* orthorhombic VCo6Al5 [Cmmm]: r²SCAN calculated band gap 0.0 eV
* monoclinic ZnTa2O6 [C2/m]: MACE-MPA-0 (machine-learned potential) lowest optical phonon at the zone centre (negative if imaginary) -117.3 cm⁻¹
* monoclinic Cs4PuCl7 [C2/m]: r2SCAN+rVV10 magnetisation 0.12 T
* orthorhombic NaCuSnTe2 [Pnma]: r2SCAN+rVV10 density 5.83 g/cm³, cohesive energy 3.15 eV/atom